{"compound": "InAuDy", "space_group": "P-62m", "method": "r2SCAN", "volume-normalized absorption cross section of a small nanosphere in water (400–700 nm) [μm²/μm³]": 15, "volume-normalized absorption cross section of a small nanosphere in water (700–1350 nm) [μm²/μm³]": 3.6}
{"compound": "Sm3NaGeS7", "space_group": "P63", "measured": "density = 5.162 g/cm³ (hexagonal, single crystal, 100 K, calculated from X-ray cell)", "method": "r2SCAN", "remark": "4f levels left out", "energy above the hull (EAH) [meV atom⁻¹]": 18, "theoretical density [g/cm^3]": 4.94}
{"compound": "NiFe3V2P6O24", "space_group": "P1", "method": "r²SCAN+U", "me* (DOS) [m_e]": 6.7, "effective density of states in the conduction band at room temperature [cm⁻³]": 4.4e+20, "energy difference from the first conduction band to the next with the same spin [eV]": 0.00, "spin splitting between the conduction band edges [eV]": 1.18, "valence-band hole effective mass [m_e]": 18, "hole DOS mass mdh [m_e]": 9.4}
{"compound": "Ca4GeN4", "space_group": "P21/c", "system": "H in an interstitial position", "method": "DD-RSH-CAM", "(+/−) charge transition level above the VBM [eV]": 2.19, "(+/−) charge transition level below the CBM [eV]": 0.71}
{"compound": "V9O22", "space_group": "P21", "method": "r²SCAN+U shifted to the HSE06 gap", "refractive index in the long-wavelength limit": 2.37, "high-frequency dielectric constant ε∞": 5.64, "real part of the complex refractive index at 589 nm": 2.38, "long-wavelength birefringence": 0.177, "Δn at 589 nm": 0.280, "direct absorption onset at α = 1 μm⁻¹ [eV]": 1.96}
{"compound": "Zn3AuLa", "space_group": "Cmcm", "system": "(0 0 1) facet, top layer half a layer of Zn, then LaAuZn", "method": "r2SCAN", "perpendicular relaxation of the outermost zinc atoms away from the slab's central plane [Å]": -0.28}
{"compound": "K2NiF4-type RuBa2O4", "method": "PBEsol+DMFT at 600 K, paramagnetic", "ratio of the DMFT effective mass to the band mass": 2.60, "linear specific-heat coefficient γ (DMFT, per f.u.) [mJ/(mol K²)]": 25.2, "largest equal-time local moment along one axis in DMFT [Bohr magnetons]": 1.86, "largest screened local moment along one axis from paramagnetic DMFT [Bohr magnetons]": 1.22, "DMFT band gap in the paramagnetic phase [eV]": 0.0}
{"compound": "ZrMnSn", "space_group": "P63/mmc", "method": "r2SCAN", "DOS(EF) (with SOC) [per eV per atom]": 0.65}